Calculated properties

crystal	symmetry	method	remark	highest zone-center phonon [cm⁻¹]
CrCu2	Pnma	DFT-PBEsol	not the ground state; doubtful; without LO-TO splitting	299
hexagonal NdTa7O19 (neodymium heptatantalate)	P-6c2, no. 188	DFT-r2SCAN	without LO-TO splitting	991
tetragonal AlAg2Ti	P4/mmm, no. 123	DFT-PBEsol	without LO-TO splitting	246
triclinic Al2MgCa4Si3O14	P1, no. 1	DFT-r2SCAN	without LO-TO splitting	1026